{"compound": "ScFe2In", "space_group": "Pmma", "method": "r2SCAN", "modulus of rigidity (G) [GPa]": 56.4, "Young's modulus (Y) [GPa]": 141, "Poisson's ratio σ": 0.25, "mass per unit volume [g/cm^3]": 6.58, "incompressibility K [GPa]": 94.8, "universal anisotropy index A^U": 0.37}
{"compound": "MnTiGeO6", "space_group": "P42nm", "system": "temperature: 300 K", "method": "r²SCAN+U", "median free path ℓ of the phonons that carry heat [nm]": 58, "median speed of heat-carrying phonons [km/s]": 4.6, "median relaxation time of heat-carrying phonons [ps]": 11}
{"compound": "Zr3SiC", "space_group": "Cmcm", "method": "r2SCAN", "V_zz(Si) [×10²¹ V/m²]": -1.11, "(V_xx − V_yy)/V_zz at the Si site": 0.66, "V_zz(C) [×10²¹ V/m²]": -0.35, "(V_xx − V_yy)/V_zz at the C site": 0.21}
{"compound": "Ca3Mg2Pt3", "space_group": "P63/mcm", "method": "r2SCAN", "heat of formation [eV per atom]": -0.82}
{"compound": "Y3Ni4Ge4", "space_group": "Immm", "method": "r2SCAN", "modulus of rigidity (G) [GPa]": 47, "Young's modulus (Y) [GPa]": 124}
{"compound": "WCoRu", "space_group": "Ima2", "method": "r2SCAN", "V_zz(Ru) [×10²¹ V/m²]": 5.12, "(V_xx − V_yy)/V_zz at the Ru site": 0.55, "absolute value of the nuclear quadrupole coupling constant of ruthenium [MHz]": 56.9, "highest Ru NQR frequency [MHz]": 16.2}
{"compound": "CaMn2Si2", "space_group": "I4/mmm", "method": "r2SCAN", "ε_2 at 0.5 eV excluding the intraband (Drude) term": 19, "ε_2 at 0.75 eV excluding the intraband (Drude) term": 9.7, "ε_2 at 1 eV excluding the intraband (Drude) term": 7.1, "ε_2 at 1.25 eV excluding the intraband (Drude) term": 9.2, "ε_2 at 1.5 eV excluding the intraband (Drude) term": 16, "ε_2 at 2 eV excluding the intraband (Drude) term": 26}
{"compound": "Ba2PdCu3", "space_group": "Fmmm", "method": "r2SCAN", "C11 [GPa]": 83.4, "C12 [GPa]": 31.6, "C13 [GPa]": 41.6, "C22 [GPa]": 65.4, "C23 [GPa]": 31.3, "C33 [GPa]": 83.5}
{"compound": "BaSr2Zn3O6", "space_group": "C2", "method": "PBEsol", "remark": "without LO-TO splitting", "maximum zone-center phonon frequency (no LO-TO splitting) [cm^-1]": 621}
{"compound": "InGeS3", "system": "sheet", "method": "HSE06", "CBM depth below vacuum [eV]": 4.50}
{"compound": "amorphous Ti61Nb39 oxide", "method": "r²SCAN+rVV10", "remark": "a learned potential made the glass", "harmonic specific heat at 500 K [J/g·K]": 0.696, "harmonic specific heat at 600 K [J/g·K]": 0.723}
{"compound": "ZnSc4Se3", "space_group": "Cmmm", "method": "r2SCAN", "d_NN(Zn–Sc) [Å]": 2.65, "d_NN(Sc–Se) [Å]": 2.73}
{"compound": "B2 TiPt", "method": "PBEsol", "imaginary refractive index (589 nm)": 1.792}
{"compound": "LaYPS", "space_group": "R3m", "method": "PBEsol", "ρ_0λ averaged over transport directions [10⁻¹⁶ Ω m²]": 17.26, "ρ_0λ within the basal plane [10⁻¹⁶ Ω m²]": 17.80, "ρλ along the c-axis [10⁻¹⁶ Ω m²]": 16.28, "Poisson's ratio (Voigt–Reuss–Hill average)": 0.253, "polycrystalline longitudinal elastic wave velocity v_l [km/s]": 5.552, "aggregate shear-wave velocity V_S [km/s]": 3.194}
{"compound": "Mg2Rh5GaSi2", "space_group": "P4/mbm", "method": "r2SCAN", "ε_2 at 3 eV excluding the intraband (Drude) term": 11, "ε_2 at 5 eV excluding the intraband (Drude) term": 7.3}
{"compound": "Ti2Pt2InSb", "space_group": "I-42d", "method": "r2SCAN", "largest component of the Pockels tensor [pm/V]": 1.43, "maximum electro-optic figure of merit n³r [pm/V]": 120, "maximum n³r/ε with ε along the applied field [pm/V]": 4.82}